Simulation summary

| compound | symmetry | method | result | measured |
|---|---|---|---|---|
| Cr₃InNi₁₂ | No. 123 | r2SCAN | worst-axis ρ0λ 26.7 ×10⁻¹⁶ Ω m²; current spin polarization 13 % | - |
| Cu₃Pd₄Sn₂ | No. 12 | TASK | density of electronic states g(E) within roughly 0.2 eV on either side of the Fermi level 0.248 states/eV per atom | - |
| Cr₂N | No. 162 | PBEsol+DMFT at 600 K, paramagnetic | DMFT mass enhancement 1/Z 2.03; Sommerfeld coefficient γ per formula unit from DMFT 20.8 mJ/(mol K²); equal-time local moment from DMFT 2.24 Bohr magnetons; DMFT persistent local moment 0.89 Bohr magnetons; Eg (DMFT, paramagnetic) 0.0 eV | band gap 0 eV (metallic, no gap) |
| S₄SnSr₂ | No. 65 | r2SCAN+rVV10 | stiffness coefficient c44 18.8 GPa; stiffness coefficient c55 35.8 GPa; stiffness coefficient c66 21.2 GPa | - |